intermetallic Nb₄Mo₃Ir [Pmmm, No. 47] / r²SCAN / unscreened plasma energy of free electrons 5.32 eV / least unscreened plasma energy over polarisations 5.03 eV / lowest plasmon 11.50 eV / plasmonic quality −ε1/ε2 at 633 nm 0.31 / sunlight absorbed by an opaque piece 34 % / daylight through a 10 nm film 15 %
intermetallic Y₂AuGa₂ [C2/m, No. 12] / r²SCAN / unscreened plasma energy of free electrons 2.86 eV / least unscreened plasma energy over polarisations 2.11 eV / lowest plasmon 13.38 eV / plasmonic quality −ε1/ε2 at 633 nm 0.24 / sunlight absorbed by an opaque piece 46 % / daylight through a 10 nm film 36 %
intermetallic Cu₅Ga₃ [Cmmm, No. 65] / r²SCAN / unscreened plasma energy of free electrons 8.21 eV / least unscreened plasma energy over polarisations 7.87 eV / lowest plasmon 15.51 eV / plasmonic quality −ε1/ε2 at 633 nm 1.2 / sunlight absorbed by an opaque piece 22 % / daylight through a 10 nm film 25 %
Sr2CaAl [P4/mmm] / r²SCAN / unscreened plasma energy of free electrons 3.39 eV / least unscreened plasma energy over polarisations 3.27 eV / lowest plasmon 9.19 eV / plasmonic quality −ε1/ε2 at 633 nm 1.4 / sunlight absorbed by an opaque piece 33 % / daylight through a 10 nm film 60 %
intermetallic Ag₃Zn₄Al₂ [C2/m, No. 12] / r²SCAN / unscreened plasma energy of free electrons 7.97 eV / least unscreened plasma energy over polarisations 6.52 eV / lowest plasmon 11.62 eV / plasmonic quality −ε1/ε2 at 633 nm 1.2 / sunlight absorbed by an opaque piece 19 % / daylight through a 10 nm film 21 %
HoTe3 [Cmcm] / r2SCAN+rVV10 / unscreened plasma energy of free electrons 5.99 eV / least unscreened plasma energy over polarisations 0.63 eV / lowest plasmon 16.78 eV / plasmonic quality −ε1/ε2 at 633 nm 1.3 / sunlight absorbed by an opaque piece 42 %
intermetallic Ca₃Pd₄Sn₄ [I4̄3m, No. 217] / r²SCAN / unscreened plasma energy of free electrons 3.41 eV / lowest plasmon 11.45 eV / plasmonic quality −ε1/ε2 at 633 nm 0.30 / sunlight absorbed by an opaque piece 44 % / daylight through a 10 nm film 35 % / mean interband ε2 from 800 to 2500 nm 26
Hf₃C₂As [P6₃/mmc, No. 194] / r²SCAN / unscreened plasma energy of free electrons 4.40 eV / least unscreened plasma energy over polarisations 2.09 eV / lowest plasmon 20.70 eV / sunlight absorbed by an opaque piece 49 % / daylight through a 10 nm film 21 % / width of hyperbolic range 0.57 eV